Calculated properties

Within PBEsol, harmonic, the Lu-Co-Tl compound LuCo2Tl in Pmma, #51 is found to have a lowest optical phonon at Γ (negative if imaginary) by PBEsol of 53 cm⁻¹, a highest phonon at Γ without the LO shift by PBEsol of 269 cm⁻¹, a lowest phonon among the waves that double the cell (negative if imaginary) by PBEsol of 34 cm⁻¹, a most imaginary phonon (negative, or 0 if there is none) by PBEsol of 0 cm⁻¹, a top of the phonon spectrum by PBEsol of 275 cm⁻¹ and a mean phonon frequency by PBEsol of 128 cm⁻¹.